orthorhombic SnGeO2 [Cmc2_1, orthorhombic]
functional: rev-vdW-DF2
unit cell volume: 264.1 Å³
number of formula units Z: 4

BaCdO2 [P4/mmm]
functional: DFT (LDA)
unit cell volume (4 atoms): 66.21 Å³
volume per atom: 16.55 Å³

tetragonal YMg2Pt3 [P4/mmm, tetragonal]
functional: DFT (r2SCAN)
unit cell volume (Z = 1): 105.4 Å³

monoclinic AsSI [C2/m, monoclinic]
functional: HSE06+D3(BJ)
unit cell volume: 307.9 Å³
number of atoms in the cell: 12
volume per atom: 25.65 Å³

orthorhombic Rb3TaS2Se2 [Fmm2, orthorhombic]
functional: DFT-PBEsol
unit cell volume: 1069 Å³
number of atoms in the cell: 32

orthorhombic CdHOF [Pmn2_1, orthorhombic]
functional: DFT (r2SCAN)
unit cell volume (Z = 2): 92.02 Å³

trigonal Nb2Rh6B [P-3m1, trigonal]
functional: DFT (r2SCAN)
unit cell volume (9 atoms): 124.3 Å³

Ag2GeS3 [Cc]
functional: DFT (r2SCAN)
unit cell volume (Z = 4): 532.1 Å³

monoclinic Ga3Al3N2P4 [Cm, monoclinic]
functional: DFT (LDA)
unit cell volume (24 atoms): 397.5 Å³

triclinic Ba2AsP7 [P1, triclinic]
functional: PET-OMAD-S (machine-learned potential)
unit cell volume: 249.8 Å³
number of formula units Z: 1

rhombohedral MgZnSi2O6 [R3, rhombohedral]
functional: DFT (r2SCAN)
unit cell volume (hexagonal axes, 30 atoms): 266.0 Å³

Hf2MnInBi2 [P4/mmm]
functional: DFT (r2SCAN)
unit cell volume: 152.6 Å³
number of formula units Z: 1

trigonal Pt2GaAl2 [P-3m1, trigonal]
functional: DFT-PBE
unit cell volume (5 atoms): 82.55 Å³
volume per atom: 16.51 Å³

monoclinic TbBiI6 [C2, monoclinic]
functional: r2SCAN+rVV10
unit cell volume (Z = 2): 688.5 Å³

trigonal Zr2Te [P-3m1, trigonal]
functional: mBEEF
unit cell volume (3 atoms): 72.68 Å³
volume per atom: 24.23 Å³

trigonal ordered Ge0.25Si0.75 [P3m1, trigonal]
functional: PET-MAD-S 1.6 (machine-learned potential)
unit cell volume (4 atoms): 83.10 Å³